CaY6TcSi8O28 (#1)
functional: r2SCAN meta-GGA
ΔE_f: -3.28 eV/atom